Computed values

r²SCAN run on CdNdTl (P6₃/mmc, No. 194) finished: absorption cross section per particle volume (C_abs/V) for a small sphere immersed in water, 400 to 700 nm = 14 μm²/μm³, absorption cross section per particle volume (C_abs/V) for a small sphere immersed in water, 700 to 1350 nm = 5.7 μm²/μm³
r²SCAN run on CuGe₂La₂Pd (P6̄m2, No. 187), uniaxially strained by +0.8% along [11̄00] finished: mean ε_trans = -0.265 %
r²SCAN+rVV10 with HSE06 band edges run on Ca₃SnO(100) [Pm3̄m] deposited on Ag₂SiS₃(001) [P2₁/c] finished: valence band discontinuity ΔEv (positive if higher in the film) = 3.31 eV, conduction band discontinuity ΔEc (positive if higher in the film) = 1.04 eV
r²SCAN run on Cu₄P₈Si (I4₁/a, No. 88), 300 K finished: median mean free path (MFP) of heat-conducting phonons = 40 nm, median phonon group velocity (heat-carrying modes) = 3.4 km/s, τ_median of heat-conducting phonons = 12 ps
PBEsol run on BaO₇Si₂Zn₂ (Cmcm, No. 63) finished: strong-absorption edge at α = 10 × 10⁴ cm⁻¹ = 5.137 eV, spectral reflectance at 589 nm = 8.347 %, index of refraction at 589 nm = 1.813, k (589 nm) = 0.000, index of refraction at 193 nm = 2.081, k (193 nm) = 0.333
r²SCAN+U run on F₆FeSr₂ (P2₁/c, No. 14) finished: V/N = 15.0 A^3/atom
r²SCAN+rVV10 run on InPtTe (Pbca, No. 61) finished: shear modulus μ = 51 GPa, Young's modulus (Y) = 132 GPa
r²SCAN run on F₆PdSn (R3̄, No. 148) finished: phonon free energy at 50 K = 50 meV atom⁻¹, phonon free energy at 100 K = 48 meV atom⁻¹, phonon free energy at 200 K = 34 meV atom⁻¹, phonon free energy at 298 K = 12 meV atom⁻¹, phonon free energy at 600 K = -96 meV atom⁻¹, phonon free energy at 1000 K = -296 meV atom⁻¹
r²SCAN+U+rVV10 run on Br₇Li₂Mn₂ (C2/m, No. 12) finished: conduction-band effective mass = 1.70 m_e
r²SCAN run on Mn₅PdPt₆ (Immm, No. 71) finished: V/N = 14.8 A^3/atom
r²SCAN+U run on MnGaF5 (C2/c) finished: mh* (∥ a) = 4.8 m_e, hole eff. mass (b direction) = 9.8 m_e
r²SCAN run on Rb2Ba2IrO6 (C2/m) finished: V/N = 20.6 A^3/atom
r²SCAN with HSE06 band edges run on β-CCuNS (P6₃mc, No. 186), Si_N defect finished: ZPL of the conduction-band-to-defect transition (initial charge state 0) = 1.69 eV, relaxation energy for electron capture in charge state 0 = 0.38 eV, mean phonon energy of the q → q − 1 electron-capture transition with q = 0 = 73 meV, lower limit of the Huang-Rhys parameter for electron capture at q = 0 = 5.3, classical barrier height Eb for radiationless electron capture at defect charge 0 = 1.11 eV, emission maximum assuming radiative electron capture by a center of charge 0 = 1.31 eV
MGGAC run on LaNiO₂ (R3̄m, No. 166) finished: calculated VBM–CBM gap = 0.00 eV
r²SCAN run on HfPSi (P4/nmm, No. 129) finished: wavelength at the reflectance minimum = 680 nm, dip reflectance = 37 %
r²SCAN run on Ca₂LaS₄Sc (P2/m, No. 10) finished: maximum ρλ over the transport axes = 25.4 ×10⁻¹⁶ Ω m²
r²SCAN shifted to the HSE06 gap run on Na₃O₅Tc (P3₁21, No. 152) finished: direct optical absorption onset E_onset at 1 μm⁻¹ = 3.08 eV, calculated blueshift of the absorption onset from the bandgap = 0.04 eV, direct optical absorption onset E_onset at 10 μm⁻¹ = 3.71 eV, direct-transition absorption coefficient α(589 nm) = 0.00 per μm, theoretical maximum power conversion efficiency of a 0.5 μm thick solar cell from direct absorption = 3.1 %
HSE06 with spin–orbit coupling run on HfO₈P₂Sn (C2/m, No. 12), n-type carriers finished: thermopower S with 1e+18 carriers/cm³ at 300 K = -727 μV/K, thermopower S with 1e+19 carriers/cm³ at 300 K = -528 μV/K, thermopower S with 1e+20 carriers/cm³ at 300 K = -330 μV/K, thermopower S with 1e+21 carriers/cm³ at 300 K = -135 μV/K
r²SCAN run on YSc5N6 (C2/m), (131) surface, ending in YSc5N6 over YSc5N6, from the bulk band edges finished: surface ionization potential (IP) = 3.62 eV
TPSS run on Ir₆TaW (P6̄m2, No. 187) (remark: doubtful: it includes the strain energy of another functional's geometry) finished: E_f = -0.52 eV/atom
r²SCAN run on Ag₂AuBa₄ (C2/m, No. 12) finished: elastic stiffness C46 = 2.7 GPa
r²SCAN run on ordered Hf₀.₅Zr₀.₅Au₃ (C2/m, No. 12) finished: magnitude of e²qQ/h at the Zr site = 17.2 MHz, highest NQR transition frequency for Zr = 5.12 MHz
r²SCAN run on Cr₄GdNaS₈ (Pmn2₁, No. 31), (010) slab finished: surface formation energy = 0.54 J m⁻²
HSE06 with spin–orbit coupling run on ordered Mg₀.₂₅Hg₀.₇₅Se (I4̄2m, No. 121) finished: intrinsic Saa(600 K) = -458 μV/K, intrinsic Saa(900 K) = -299 μV/K, c-axis Seebeck coefficient αc (undoped, T = 600 K) = -451 μV/K, c-axis Seebeck coefficient αc (undoped, T = 900 K) = -294 μV/K
r²SCAN+rVV10 run on Te2S (Cm) finished: E_f = 0.04 eV/atom
r²SCAN run on CrMo₄V (P4/mmm, No. 123) finished: imaginary part of the interband dielectric function at 0.5 eV = 25, imaginary part of the interband dielectric function at 0.75 eV = 27, imaginary part of the interband dielectric function at 1 eV = 38, imaginary part of the interband dielectric function at 1.25 eV = 42, imaginary part of the interband dielectric function at 1.5 eV = 36, imaginary part of the interband dielectric function at 2 eV = 33
HSE06 with spin–orbit coupling run on AsIn₃Te₃ (Cm, No. 8) finished: S_undoped(300 K) with DOS scattering = -633 μV/K, S_undoped(600 K) with DOS scattering = -319 μV/K, S_undoped(900 K) with DOS scattering = -215 μV/K
r²SCAN run on Al₄Ba₂SiZn₃ (P4̄m2, No. 115) finished: CIELAB lightness L* = 79, a* = 1, CIE b* = -2, chroma C* = 2
PBEsol run on ordered Mg₀.₅Cd₀.₅Y (P4mm, No. 99) finished: softest optical mode frequency at q = 0 (negative if unstable) = 85.25 cm-1, phonon-limited in-plane resistivity ρab at 300 K = 35.40 μΩ cm, phonon resistivity ρph parallel to c at T = 300 K = 58.85 μΩ cm, electron-phonon coupling constant λ = 0.589, mean free path of electrons at 300 K = 3.692 nm
r²SCAN with HSE06 band edges run on Cu₂S₃SiTeZn (Cm, No. 8), P_Si defect, at the allowed chemical potentials that minimize its formation energy finished: defect formation energy E^f for a mid-gap Fermi level = 2.51 eV
r²SCAN run on Ba₄LaNb₃O₁₅Ti (P3m1, No. 156) (remark: has imaginary modes) finished: optical permittivity ε_opt = 4.91, n = 2.21, optical anisotropy Δn = 0.146, below-gap reflectance = 0.143, electronic contribution to the polarizability = 45.0 Å³ per formula unit, max. polar LO freq. = 856 cm-1
r²SCAN+rVV10 run on CrSe₄Ta₄ (Pbam, No. 55) finished: V/N = 22.4 A^3/atom